r²SCAN+D4 predicts that C<sub>4</sub>H<sub>8</sub>PO<sub>4</sub>N<sub>3</sub> (space group P1, no. 1) has a calculated density of 1.72 g/cm^3 and a signed distance to the hull of all other phases (positive above) of 145 meV per atom.